Calculated properties

| crystal | symmetry | method | remark | result |
|---|---|---|---|---|
| Nb4Mn5Al | P4/mmm | DFT (r2SCAN) | - | cell volume V (Z = 1) 146.2 Å³ |
| NaLiTaNbO6 | R3 | SevenNet-l3i5+D3(BJ) (machine-learned potential) | - | conventional cell volume (hexagonal axes) 344.6 Å³; number of atoms in the cell 30 |
| SiGe | P3m1 | MACE-MPA-0 (machine-learned potential) | - | volume of the conventional unit cell 174.2 Å³; number of atoms in the cell 8 |
| Rh2CuGe | Fm-3m | DFT (r2SCAN) | - | unit-cell volume (Z = 4) 208.8 Å³ |
| Au2SnTiTe4 | Fmm2 | r2SCAN+D3(BJ) | - | cell volume (32 atoms) 1025 Å³ |
| Li2GaBSe4 | I-4 | DFT-PBEsol | - | conventional cell volume (Z = 2) 324.2 Å³ |
| In3Al | P-6m2 | DFT-PBE | - | unit cell volume 99.31 Å³; number of formula units Z 1 |
| Be2Si2C3 | I-4m2 | DFT (r2SCAN) | - | volume of the unit cell (14 atoms) 122.5 Å³ |
| LuCo4Ga | F-43m | DFT (LDA) | doubtful | conventional cell volume 295.0 Å³; number of atoms in the cell 24; volume per atom 12.29 Å³ |
| ordered Mg0.5Zn0.5Hf0.25Zr1.75 | I4mm | r2SCAN+SOC | - | cell volume V 521.7 Å³; number of atoms in the cell 24 |
| CdZnTe2 | R3m | AM05 | - | cell volume V (hexagonal axes) 381.9 Å³; number of formula units Z 3; volume per atom 31.83 Å³ |
| NiS2 | P63mc | rVV10 | - | unit-cell volume 100.8 Å³; number of atoms in the cell 6; volume per atom 16.79 Å³ |